Simulation summary

With PBEsol + spin-orbit coupling, we obtain for hexagonal BaTaS3 in P63/mmc a superconducting temperature at other mu star (0.10) of 1.6 K and a superconducting temperature at other mu star (0.16) of 0.45 K.
Calculations on a native Ga interstitial in chalcopyrite silver gallium sulfide with r2SCAN with HSE06 band edges (remark: further charges may be stable) yield a unpaired electrons (charge +3) of 0.00, a unpaired electrons (charge +2) of 1 and a unpaired electrons (charge +1) of 0.00.
With vdW-DF2, we obtain for trigonal Rb6TeSe5 in P31m a volume of 43.3 Å³/atom.
Calculations on monoclinic YLuTa2S8 in P2/m ((1+1) SL) with vdW-DF-cx (remark: doubtful: the gap is so narrow that the bands may be inverted) yield a hole mass (harmonic mean over directions) of 0.281 m_e.